First-principles data

Formula, Symmetry, System, Functional, Remark, Result
strontium boride (SrB6), #221, positive charge carriers (holes), r2SCAN + SOC, "The undoped crystal's own electrons and holes change the coefficient by 10 μV/K or more up to 10¹⁹ per cm³ at 300 K, up to 10²⁰ at 600 K and up to 10²⁰ at 900 K, and the second set's often at heavier doping and lower temperature too. Those values hang on the gap, and on giving electrons and holes the same relaxation time. r2SCAN usually makes a gap too narrow. HSE06 gives these bands a gap of 0.41 eV", highest power factor over relaxation time (300 K) 13 ×10¹⁰ W/(m K² s); highest power factor over relaxation time (600 K) 38 ×10¹⁰ W/(m K² s); highest power factor over relaxation time (900 K) 68 ×10¹⁰ W/(m K² s)
Fm-3m Cu(111) on R-3m GeSb2Te4(0001), -, -, r2SCAN+rVV10, -, shortest distance across 2.69 Å
Li2PmYS4, P2/m, -, HSE06, 4f levels left out, calculated band gap 2.74 eV
La3Si3Cl2, #12, electron transport, HSE06 + SOC, -, Seebeck coefficient at 900 K (doping 1e+18 per cm³) -22 μV/K; Seebeck coefficient at 900 K (doping 1e+19 per cm³) -21 μV/K; Seebeck coefficient at 900 K (doping 1e+20 per cm³) -21 μV/K; Seebeck coefficient at 900 K (doping 1e+21 per cm³) -19 μV/K
Au4Ta, #87, -, "r2SCAN, from the optical spectrum", -, plasma energy of the free electrons 4.18 eV
KNaCeF6, P-3, -, r²SCAN, -, nearest neighbours (Ce–F) 2.21 Å; nearest neighbours (Na–F) 2.27 Å; nearest neighbours (K–F) 2.67 Å
Pd4MgLa2P3, #115, -, r²SCAN, -, shear modulus 38.0 GPa; Young's modulus 103 GPa; Poisson ratio 0.35; density 7.37 g/cm³; hydrostatic bulk modulus 114 GPa; universal anisotropy index 0.80
V2NbO6, #12, -, r2SCAN+U, -, magnetic moment 0.00 μB/atom
aluminium arsenide (AlAs), #136, -, r²SCAN, -, distance to the next valence band 0.00 eV
TiWN2, P3m1, -, PBEsol, -, lattice constant a 3.051 Å; lattice constant c 11.64 Å; density 9.191 g/cm³; mean distance to the nearest neighbour 1.943 Å; shortest distance from W to its first shell of neighbours 1.937 Å; longest distance from W to its first shell of neighbours 2.082 Å
AlGa7Sb8, #216, -, r2SCAN+rVV10, -, rms displacement along one axis at 298 K (Ga) 0.107 Å; rms displacement along one axis at 298 K (Al) 0.106 Å; rms displacement along one axis at 298 K (Sb) 0.099 Å
ZrSrTe4, #63, -, r2SCAN+rVV10, -, states at Fermi level with spin-orbit coupling 0.38 per eV per atom
Ru2BaAsP, #107, "Pb(As) defect, 1 in 5", r²SCAN, -, lattice constant a 4.118 Å; lattice constant c 12.43 Å; mean distance from the doped site to its 4 nearest neighbours 2.675 Å; change in volume per atom 1.884 %
NaSi2N3, #36, at 300 K, r²SCAN, -, lattice thermal conductivity (a) 34 W/(m K); lattice thermal conductivity (b) 40 W/(m K); lattice thermal conductivity (c) 42 W/(m K)
Bi2CeRb3Te6, #12, -, r2SCAN+rVV10, -, electron effective mass 29.00 m_e
K2ZrB2O6, #166, O(i) defect, r2SCAN with HSE06 band edges, -, unpaired electrons (charge +1) 1; unpaired electrons (charge 0) 0.00; unpaired electrons (charge -2) 0.00
YScCSe, P-3m1, -, r²SCAN, -, plasma frequency 0.37 eV; rms Fermi velocity 2.36 ×10⁵ m/s; resistivity times mean free path 907 ×10⁻¹⁶ Ω m²; lowest plasma frequency 0.30 eV; highest plasma frequency 0.40 eV; resistivity times mean free path along best axis 798 ×10⁻¹⁶ Ω m²
W2Bi2O9, #60, -, HSE06, -, electronic permittivity 5.24; refractive index 2.29; birefringence 0.102; reflectance below the gap 0.153; electronic polarisability 24.7 Å³ per formula unit
AlGa3Y3Ge2, #189, -, r²SCAN, -, volume 20.3 Å³/atom
Sn4Cu3CaO12, #204, -, r²SCAN, -, "sizes of spin moments (with spin-orbit coupling, Cu) 0.67 μB; net spin moment (with spin-orbit coupling) 2.99 μB per formula unit"
BaSrIn2O5, Ima2, random alloy, HSE06, -, calculated band gap with spin-orbit coupling 2.27 eV; calculated least direct gap 2.27 eV; calculated gap bowing -0.12 eV
CoHf5As3, #62, -, r²SCAN, -, shear modulus 84.6 GPa; Young's modulus 213 GPa; Poisson ratio 0.26; density 11.8 g/cm³; hydrostatic bulk modulus 148 GPa; universal anisotropy index 0.21
BaAuBiS3, P21/m, -, r²SCAN, -, calculated band gap 0.00 eV
Ir2VTa, #123, -, r²SCAN, -, states at the Fermi level per eV per atom of its element (Ta 5d) 0.46; states at the Fermi level per eV per atom of its element (V 3d) 1.01; states at the Fermi level per eV per atom of its element (Ir 5d) 0.29